DFT results

Crystal	Symmetry	Case	Theory	Remark	Result	measured
a-Mo0.62B0.38	-	-	r2SCAN	a learned potential made the glass	vibrational entropy at room temperature 2.69 k_B per atom; E_ZPE 59.0 meV/atom	-
monoclinic Pt2GeBi3	Pm	-	r²SCAN+rVV10	-	hull distance 50 meV/atom; atomization energy per atom 4.24 eV per atom; DOS at EF 0.29 per eV per atom; bare Sommerfeld coefficient 4.02 mJ/(mol K²); D_calc 12.44 g/cm3; heat of formation with spin-orbit effects included -0.199 eV per atom	-
monoclinic Sr3PtGa3	C2/m	-	r2SCAN	-	hull distance 39 meV/atom; atomization energy per atom 3.45 eV per atom; DOS at EF 0.48 per eV per atom; bare Sommerfeld coefficient 7.84 mJ/(mol K²); D_calc 5.78 g/cm3; heat of formation with spin-orbit effects included -0.640 eV per atom	-
TaWCr2	Fm-3m	-	r2SCAN	-	hull distance 142 meV/atom; atomization energy per atom 5.64 eV per atom; DOS at EF 0.57 per eV per atom; bare Sommerfeld coefficient 5.40 mJ/(mol K²); D_calc 13.81 g/cm3; heat of formation with spin-orbit effects included 0.084 eV per atom	-
monoclinic Y4As2PSe	P2/m	-	r2SCAN	-	hull distance 10 meV/atom; atomization energy per atom 5.46 eV per atom; DOS at EF 0.20 per eV per atom; bare Sommerfeld coefficient 3.84 mJ/(mol K²); D_calc 5.32 g/cm3	-
orthorhombic Y3MgIn	Cmcm	-	r2SCAN	-	hull distance 10 meV/atom; atomization energy per atom 3.63 eV per atom; DOS at EF 0.60 per eV per atom; bare Sommerfeld coefficient 7.05 mJ/(mol K²); D_calc 4.77 g/cm3	-
rhombohedral C9H6N12S4Zn4	R3m	-	r²SCAN+rVV10	-	heat capacity Cv at 50 K 119 J/(mol K); heat capacity Cv at 100 K 242 J/(mol K); heat capacity Cv at 200 K 378 J/(mol K); heat capacity Cv at 298 K 466 J/(mol K); heat capacity Cv at 600 K 648 J/(mol K); heat capacity Cv at 1000 K 749 J/(mol K)	-
rhombohedral GaAlO3	R32	-	r2SCAN	-	phonon contribution to the entropy (T = 50 K) 1.5 J/(mol K); phonon contribution to the entropy (T = 100 K) 9.5 J/(mol K); phonon contribution to the entropy (T = 200 K) 37.0 J/(mol K); phonon contribution to the entropy (T = 298 K) 66.5 J/(mol K); phonon contribution to the entropy (T = 600 K) 137.0 J/(mol K); phonon contribution to the entropy (T = 1000 K) 196.5 J/(mol K)	-
tetragonal SrRu2P2	I4/mmm	-	r2SCAN	-	heat capacity Cv at 50 K 27.5 J/(mol K); heat capacity Cv at 100 K 61.0 J/(mol K); heat capacity Cv at 200 K 97.0 J/(mol K); heat capacity Cv at 298 K 110.5 J/(mol K); heat capacity Cv at 600 K 121.0 J/(mol K); heat capacity Cv at 1000 K 123.5 J/(mol K)	-
BaSr2CaNi	P4/mmm	-	r2SCAN	-	hull distance 109 meV/atom; atomization energy per atom 2.42 eV per atom; DOS at EF 0.70 per eV per atom; bare Sommerfeld coefficient 8.30 mJ/(mol K²); D_calc 3.12 g/cm3	-
trigonal Mo2TaV3C4	P-3m1	-	PBEsol+DMFT	-	coefficient of the T-linear term in the electronic heat capacity 14.82 mJ/(mol K²)	-
tetragonal ScAuIn2	I4/mmm	-	r2SCAN	-	hull distance 41 meV/atom; atomization energy per atom 3.60 eV per atom; DOS at EF 0.33 per eV per atom; bare Sommerfeld coefficient 3.08 mJ/(mol K²); D_calc 9.32 g/cm3; heat of formation with spin-orbit effects included -0.545 eV per atom	-
hexagonal CrN	P-6m2	-	r2SCAN	-	hull distance 333 meV/atom; atomization energy per atom 4.67 eV per atom; DOS at EF 0.37 per eV per atom; bare Sommerfeld coefficient 1.72 mJ/(mol K²); D_calc 6.46 g/cm3	CrN (NaCl type, Fm-3m): cohesive energy = 5.14 eV per atom; CrN (fcc, Fm-3m): density = 6.12 g/cm³
CaMg5Bi4	P-3m1	-	r²SCAN+rVV10	-	heat capacity Cv at 50 K 103 J/(mol K); heat capacity Cv at 100 K 177 J/(mol K); heat capacity Cv at 200 K 226 J/(mol K); heat capacity Cv at 298 K 238 J/(mol K); heat capacity Cv at 600 K 247 J/(mol K); heat capacity Cv at 1000 K 248 J/(mol K)	-
FeSi-type PdAl	-	-	PBEsol	-	min. optical phonon freq. at Γ (imag. as negative) 130.6 cm⁻¹; αV/3 (300 K) 10.47 ppm/K; mode-averaged Grüneisen parameter at room temperature 1.973; CP(T = 300 K) 46.60 J/(mol K); entropy at 298.15 K 57.06 J/(mol K)	-
orthorhombic Ru6Cd5P	Immm	at 5 GPa	PBEsol+DMFT	-	coefficient of the T-linear term in the electronic heat capacity 55.15 mJ/(mol K²)	-
monoclinic Ag(NO3)2	P21/c	-	r²SCAN+rVV10	-	phonon contribution to the entropy (T = 50 K) 24.3 J/(mol K); phonon contribution to the entropy (T = 100 K) 66.6 J/(mol K); phonon contribution to the entropy (T = 200 K) 135.0 J/(mol K); phonon contribution to the entropy (T = 298 K) 186.3 J/(mol K); phonon contribution to the entropy (T = 600 K) 300.6 J/(mol K); phonon contribution to the entropy (T = 1000 K) 401.4 J/(mol K)	-
shandite-type Ni3Pb2Se2	R-3m	-	r2SCAN	-	hull distance 115 meV/atom; atomization energy per atom 3.79 eV per atom; DOS at EF 0.48 per eV per atom; bare Sommerfeld coefficient 7.98 mJ/(mol K²); D_calc 9.39 g/cm3; heat of formation with spin-orbit effects included -0.238 eV per atom	-
wurtzite ZnSe	P63mc	at 1 GPa	PBEsol	-	entropy at 298.15 K 72.26 J/(mol K)	ZnSe (F-43m) at ambient pressure: standard entropy = 16.8 cal/(mol K) (298 K)
TaCu2Zn	P4mm	-	r2SCAN	-	hull distance 90 meV/atom; atomization energy per atom 4.29 eV per atom; DOS at EF 0.49 per eV per atom; bare Sommerfeld coefficient 4.64 mJ/(mol K²); D_calc 11.39 g/cm3; heat of formation with spin-orbit effects included 0.014 eV per atom	-
orthorhombic Ba3In2Sn9	Immm	-	r2SCAN	-	hull distance 95 meV/atom; atomization energy per atom 3.24 eV per atom; DOS at EF 0.37 per eV per atom; bare Sommerfeld coefficient 12.3 mJ/(mol K²); D_calc 6.35 g/cm3; heat of formation with spin-orbit effects included -0.369 eV per atom	-
rhombohedral CaNiTi(PO4)3	R3c	-	r²SCAN+U	-	hull distance 64 meV/atom; DOS at EF 0.08 per eV per atom; bare Sommerfeld coefficient 3.2 mJ/(mol K²); D_calc 3.15 g/cm3	-
tetragonal NiAgZn2	P4/mmm	-	r2SCAN	-	hull distance 31 meV/atom; atomization energy per atom 2.75 eV per atom; DOS at EF 0.33 per eV per atom; bare Sommerfeld coefficient 3.12 mJ/(mol K²); D_calc 9.09 g/cm3	-
tetragonal Ag4Ga	I4/m	-	r2SCAN	-	hull distance 22 meV/atom; atomization energy per atom 2.86 eV per atom; DOS at EF 0.27 per eV per atom; bare Sommerfeld coefficient 3.15 mJ/(mol K²); D_calc 9.78 g/cm3	-
monoclinic RhIr5B4	C2/m	-	r2SCAN	-	hull distance 6 meV/atom; atomization energy per atom 6.84 eV per atom; DOS at EF 0.33 per eV per atom; bare Sommerfeld coefficient 7.8 mJ/(mol K²); D_calc 15.77 g/cm3; heat of formation with spin-orbit effects included -0.244 eV per atom	-
Cu2AlBS4	I-4	-	r2SCAN	-	phonon contribution to the entropy (T = 50 K) 15.2 J/(mol K); phonon contribution to the entropy (T = 100 K) 52.8 J/(mol K); phonon contribution to the entropy (T = 200 K) 127.2 J/(mol K); phonon contribution to the entropy (T = 298 K) 188.0 J/(mol K); phonon contribution to the entropy (T = 600 K) 312.8 J/(mol K); phonon contribution to the entropy (T = 1000 K) 411.2 J/(mol K)	-
tetragonal YMnRuC2	I-4m2	-	r2SCAN	-	hull distance 256 meV/atom; atomization energy per atom 5.83 eV per atom; DOS at EF 0.41 per eV per atom; bare Sommerfeld coefficient 4.80 mJ/(mol K²); D_calc 7.00 g/cm3	-
tetragonal La2AgIn8	P4/mmm	-	r2SCAN	-	hull distance 6 meV/atom; atomization energy per atom 3.17 eV per atom; DOS at EF 0.42 per eV per atom; bare Sommerfeld coefficient 10.8 mJ/(mol K²); D_calc 7.49 g/cm3	-
monoclinic Ni6Au3Zn2Cu	C2/m	-	PBEsol+DMFT	-	coefficient of the T-linear term in the electronic heat capacity 81.14 mJ/(mol K²)	-
monoclinic YSc2ZrS4	P2/m	-	r2SCAN	-	hull distance 94 meV/atom; atomization energy per atom 5.71 eV per atom; DOS at EF 0.53 per eV per atom; bare Sommerfeld coefficient 10.00 mJ/(mol K²); D_calc 4.46 g/cm3	-
orthorhombic TiTaAl2	Pmmm	-	PET-OMAD-S (machine-learned potential)	-	min. optical phonon freq. at Γ (imag. as negative) 85.77 cm⁻¹; αV/3 (300 K) 8.029 ppm/K; mode-averaged Grüneisen parameter at room temperature 1.327; CP(T = 300 K) 90.56 J/(mol K); entropy at 298.15 K 104.56 J/(mol K)	-
Zr2Co3NiSi4	P-4m2	-	PBEsol+DMFT	-	coefficient of the T-linear term in the electronic heat capacity 21.29 mJ/(mol K²)	-